Simulation summary

| crystal | space group | method | result |
|---|---|---|---|
| InGaAl2Se6 | R3 | MACE-MPA-0 (machine-learned potential) | unit cell volume (hexagonal axes) 686.2 Å³; number of atoms in the cell 30 |
| ZnSbP | P1 | r²SCAN+SOC | unit cell volume (6 atoms) 137.8 Å³; volume per atom 22.96 Å³ |
| PtCuAl | P3m1 | PET-OMat-S (machine-learned potential) | unit cell volume 43.02 Å³; number of atoms in the cell 3 |
| Ag7Au2 | P-31m | DFT-r2SCAN | unit cell volume (Z = 1) 155.9 Å³; volume per atom 17.32 Å³ |
| ZnBe2Se2S | Imm2 | DFT-r2SCAN | unit cell volume (12 atoms) 214.8 Å³ |
| SrCa3Pt6Cu2 | R3m | DFT-PBEsol | unit cell volume (hexagonal axes) 647.8 Å³; number of formula units Z 3 |
| LiAgGa2O4 | Pc | DFT-HSE06 | unit cell volume (Z = 2) 198.6 Å³ |
| Ba2TeS | P4/mmm | SevenNet-l3i5 (machine-learned potential) | unit cell volume 155.5 Å³; number of formula units Z 1; volume per atom 38.88 Å³ |
| SrPtSeO6 | P312 | MACE-MPA-0 (machine-learned potential) | unit cell volume 125.2 Å³; number of atoms in the cell 9 |
| KScSiS4 | C2/m | HSEsol | unit cell volume (Z = 4) 674.2 Å³; volume per atom 24.08 Å³ |
| Cs5ClBr4 | I4/m | DFT-PBEsol | unit cell volume (20 atoms) 909.9 Å³; volume per atom 45.49 Å³ |
| Na2TlInBr4 | P2/m | MACE-MPA-0 (machine-learned potential) | unit cell volume 265.4 Å³; number of formula units Z 1 |
| HfTiRuN3 | P3m1 | RPBE | unit cell volume (Z = 1) 63.94 Å³ |
| Cs2Hg3Ge2Te8 | C2 | r²SCAN+rVV10 | unit cell volume (30 atoms) 1172 Å³ |
| Cr2Cu2SbS6 | C2/m | DFT-HSE06 | unit cell volume 472.9 Å³; number of atoms in the cell 22; volume per atom 21.49 Å³ |
| Y2MgAl | P4/mmm | PET-OMat-S (machine-learned potential) | unit cell volume 101.3 Å³; number of formula units Z 1 |
| Pt5CuSi | P4/mmm | DFT-HSE06 | unit cell volume 104.5 Å³; number of atoms in the cell 7; volume per atom 14.93 Å³ |
| ScFeGe3 | Pbcm | DFT-r2SCAN | unit cell volume 335.6 Å³; number of atoms in the cell 20 |
| Mo4N3 | Cmmm | r²SCAN+D3(BJ) | unit cell volume (Z = 2) 150.9 Å³ |
| C12H8CoN4 | C2/c | r²SCAN+rVV10 | unit cell volume (100 atoms) 1026 Å³ |
| In2Se | P-3m1 | DFT-PBEsol | unit cell volume (Z = 1) 78.64 Å³; volume per atom 26.21 Å³ |
| rock-salt CaS | - | MACE-MPA-0+D3(BJ) (machine-learned potential) | unit cell volume (Z = 4) 179.9 Å³; volume per atom 22.49 Å³ |
| In2O3 | Pnma | DFT-r2SCAN | unit cell volume (20 atoms) 237.8 Å³ |
| Li2PdO2 | Immm | DFT-r2SCAN | unit cell volume (10 atoms) 103.1 Å³ |